DFT results

[r²SCAN] YMgGeI (P3m1): volume of the conventional unit cell (4 atoms) = 126.8 Å³
[GGA-PBE] B20 NiSi: unit cell volume (8 atoms) = 92.24 Å³, volume per atom = 11.53 Å³
[LDA] SrHg₃F₈ (Pm-3m): volume of the conventional unit cell = 166.7 Å³, number of atoms in the cell = 12
[r²SCAN] BaCa₂ (Fd-3m): unit cell volume (24 atoms) = 1281 Å³
[MACE-MPA-0 (machine-learned potential)] LaMoO₄ (C2/c): volume of the unit cell = 340.7 Å³, number of formula units Z = 4, volume per atom = 14.20 Å³
[r²SCAN] Ca₅ScO₆ (C2/m): cell volume = 315.6 Å³, number of atoms in the cell = 24
[SevenNet-0 (machine-learned potential)] Mg₃PdAu₅Zn₃ (Imm2) (remark: doubtful: it relaxed to a cell whose proportions differ from the given one's by over 8%): unit cell volume (24 atoms) = 402.1 Å³
[r²SCAN+rVV10] SiTeSe (P2₁/c): cell volume = 1475 Å³, number of formula units Z = 16
[optB86b-vdW] zinc blende TaC: conventional cell volume = 111.9 Å³, number of formula units Z = 4
[r²SCAN] CaPbTi2O5Te (Amm2): cell volume V = 344.0 Å³, number of atoms in the cell = 20, volume per atom = 17.20 Å³
[r²SCAN+D4] CdBe4S3Se2 (R3m): conventional cell volume (hexagonal axes, Z = 3) = 520.9 Å³, volume per atom = 17.36 Å³
[GGA-PBE] ordered PbZr₀.₅Ti₀.₅O₃ (P4mm): cell volume (10 atoms) = 140.8 Å³